DFT results

Calculations on Ca$_{2}$Pd$_{6}$SiB [R$\bar{3}$m] with r²SCAN yield an E$_{form}$ of -0.68 eV/atom.

Calculations on Al4N3P [P3m1] with rev-vdW-DF2 yield an E$_{form}$ of -1.12 eV/atom.

Calculations on GdAgSi [P$\bar{6}$2m] with r²SCAN yield an E$_{form}$ of -0.59 eV/atom.

With r²SCAN+rVV10, we obtain for K2Bi8S13 [C2/m] an E$_{form}$ of -0.63 eV/atom.